r2SCAN+rVV10 gives Si:H glass (19 at.% H, 2.291 g/cm3) (remark: a learned potential made the glass; this method failed its lab check; its conductivities tend to be low) an Allen–Feldman κ at 100 K of 0.389 W/mK, an Allen–Feldman κ at 150 K of 0.502 W/mK, an Allen–Feldman κ at 200 K of 0.569 W/mK, an Allen–Feldman κ at 250 K of 0.610 W/mK, an Allen–Feldman κ at 400 K of 0.666 W/mK and an Allen–Feldman κ at 500 K of 0.682 W/mK.
r2SCAN with HSE06 band edges predicts that Mg_Li in lithium hexahydridoplatinate(IV) (Fm-3m) (reservoirs: phases into which the host would decompose) has a charge-state +1 formation energy (E_F at the VB maximum) of -2.71 eV and a charge-state 0 formation energy (E_F at the VB maximum) of 1.15 eV.
DFT (r2SCAN) predicts that MnTi3B4 (Pmmm) has a volume per atom of 9.7 Å³ per atom.
DFT (r2SCAN) gives cadmium metagermanate perovskite a mean phonon frequency ⟨ω⟩ for Cd atoms of 139 cm^-1, a mean phonon frequency ⟨ω⟩ for Ge atoms of 264 cm^-1 and a mean phonon frequency ⟨ω⟩ for O atoms of 442 cm^-1.
G₀W₀@r2SCAN gives cubic CABB an onset of fast impact ionization (II) by conduction electrons in one-shot GW of 8.4 eV, a calculated G0W0 band gap used for the impact ionization rates of 2.63 eV, an onset energy of fast impact ionization for holes (G0W0) of 10.6 eV and a G0W0 electron lifetime at 15 eV above the CBM of 1.31 fs. Experimentally, it has a band gap of 2.19 eV (elpasolite (double perovskite), powder, indirect).
DFT (r2SCAN) gives Be2RuFe2Si3 (P4/mmm) a bulk modulus of 235 GPa.
r2SCAN+DMFT at 600 K with a fixed double counting predicts that NaCu2TiTe3 (R3m) (double counting: fixed, bands: r2scan, kelvin: 600) has a relative DMFT spectral weight of the magnetic ions at the poorer gap edge (taken as 0 for no gap or a gap set by a wide band) of 0.00 %.
MACE-MPA-0 (machine-learned potential) gives Mg3Ba3Sb2AsH3 (R3) a VRH shear modulus G of 24.94 GPa, an E_Hill of 59.99 GPa, a single-crystal elastic constant C11 of 87.89 GPa, a single-crystal elastic constant C12 of 33.81 GPa, a single-crystal elastic constant C13 of 16.97 GPa and a single-crystal elastic constant C33 of 33.47 GPa.